We ran HSE06 on cesium mercury iron bromide (Cs2HgFeBr6) (I4/mmm) and found that its computed band gap is 1.86 eV. We ran LDA on the Ni-Ag-Cu compound NiAgCu6 (P2/m) (at a pressure of 5 GPa) and found that its computed band gap is 0.00 eV. We ran r2SCAN with HSE06 band edges on a Be substitutional on In (Be_In) in cubic indium(III) oxide (24d: 0.28, 0, 0.25) and found that its zero phonon line (electron capture at charge 0) is 1.23 eV, its mean phonon energy (electron capture at charge 0) is 49 meV and its classical barrier to nonradiative capture (electron capture at charge 0) is 0.03 eV. When 237Np Mössbauer spectroscopy of cadmium neptunium oxide (Cd3NpO6) (R-3) is calculated with r2SCAN, the mean isomer shift against NpAl2 is -61 mm/s. We ran HSE06 + spin-orbit coupling on the GaP–InGaP (31.25% In) heterointerface (substrate: Al0.625Ga0.375P(001)) and found that its electron barrier from the first layer into the second is -0.0324 eV, its hole barrier from the first layer into the second is -0.126 eV, its computed first layer's gap is 2.17 eV and its computed second layer's gap is 2.01 eV. We ran r2SCAN+rVV10 shifted to the HSE06 gap on C10H8Cl3N3OS (P-1) and found that its refractive index at 589 nm (at 39° from b) is 1.69, its refractive index at 589 nm (at 24° from c) is 2.12 and its refractive index at 589 nm (at 31° from a) is 3.14. When manganese monogermanide (MnGe) (P63/mmc) is calculated with r2SCAN, the field gradient Vzz (Mn) is -4.59 ×10²¹ V/m², the field gradient's asymmetry (Mn) is 0.00, the quadrupole coupling size (Mn) is 36.6 MHz, the highest NQR line (Mn) is 11.0 MHz, the field gradient Vzz (Ge) is -1.77 ×10²¹ V/m² and the field gradient's asymmetry (Ge) is 0.06. When P2Se (P21/m) is calculated with rVV10 (remark: without LO-TO splitting), the highest zone-center phonon frequency is 437 cm-1. We ran r2SCAN + spin-orbit coupling on InAgTeS4 (Imma) and found that its valence spin splitting is 0.00 meV, its valence spin splitting coefficient α is 0.00 eV Å, its conduction spin splitting is 0.00 meV and its conduction spin splitting coefficient α is 0.00 eV Å. We ran r2SCAN + spin-orbit coupling on electrons in Mo3Al8 (C2/m) (remark: The undoped crystal's own electrons and holes change the coefficient by 10 μV/K or more up to 10²⁰ per cm³ at 300 K, up to 10²⁰ at 600 K and up to 10²⁰ at 900 K, and the second set's often at heavier doping and lower temperature too. Those values hang on the overlap, and on giving electrons and holes the same relaxation time. HSE06 gives these bands a gap of 0.18 eV) and found that its Seebeck coefficient at 900 K (doping 1e+18 per cm³) is -58 μV/K, its Seebeck coefficient at 900 K (doping 1e+19 per cm³) is -60 μV/K, its Seebeck coefficient at 900 K (doping 1e+20 per cm³) is -73 μV/K and its Seebeck coefficient at 900 K (doping 1e+21 per cm³) is -63 μV/K. We ran r2SCAN+rVV10 with HSE06 band edges on an Ag self-interstitial (Ag_i) in potassium silver arsenide (K3Ag3As2) (R-3m) (at the defect's most favorable μ limit) and found that its formation energy with Fermi level in mid gap is 1.54 eV. We ran r2SCAN+rVV10 on Na2PaU2Se6 (C2/m) and found that its sizes of spin moments (with spin-orbit coupling, Pa) is 1.00 μB, its sizes of spin moments (with spin-orbit coupling, U) is 2.44 μB and its net spin moment (with spin-orbit coupling) is 6.72 μB per formula unit. When negative charge carriers (e⁻) in Zn4P6N12Se (I-43m) is calculated with HSE06 + spin-orbit coupling, the highest power factor over relaxation time (300 K) is 6.7 ×10¹⁰ W/(m K² s), the highest power factor over relaxation time (600 K) is 21 ×10¹⁰ W/(m K² s) and the highest power factor over relaxation time (900 K) is 36 ×10¹⁰ W/(m K² s). When gallium aluminum arsenide (GaAl2As3) (Cc) (absolute temperature 600 K) is calculated with r2SCAN, the lattice thermal conductivity is 18 W/(m K), the isotopically pure lattice thermal conductivity is 18 W/(m K), the lattice thermal conductivity in 100 nm grains is 7.3 W/(m K), the lattice thermal diffusivity is 10 mm²/s, the isochoric heat capacity is 1.76 MJ/(m³ K) and the heat capacity weighted anharmonic linewidth percent of frequency is 0.89. When K3AsBr6 (P21/c) is calculated with r2SCAN+rVV10, the mean Bader charge (K) is 0.85 e, the mean Bader charge (As) is 1.10 e and the mean Bader charge (Br) is -0.61 e. When a (321)-oriented surface of Ta-Nb-Al compound TaNb6Al (Pm-3) is calculated with r2SCAN, the work function is 3.68 eV.